Simulation summary

r2SCAN gives the (110) surface of MoPt2-type VPt2 (Immm) (ending in VPt2 over VPt2) a tensile surface stress averaged over directions of 2.3 N/m.
r²SCAN+rVV10 gives the (010) facet of rubidium gold selenide (RbAuSe) (Cmcm, orthorhombic) (outermost layer Se, subsurface Rb) a tensile surface stress averaged over directions of 0.2 N/m.
r2SCAN gives the (0001) surface of SrGa2Sb2O7 (R32) (ending in half a plane of Sr over 3 O) a tensile surface stress averaged over directions of -2.0 N/m.
r2SCAN gives the (0001) surface of BaTiV2O8 (P-3m1) (ending in half a plane of Ba over O) a tensile surface stress averaged over directions of 0.2 N/m.
r2SCAN predicts that the (100) facet of cuprostibite (Cu2Sb) (outermost layer Cu2Sb, subsurface Cu2Sb) has a tensile surface stress averaged over directions of 1.0 N/m.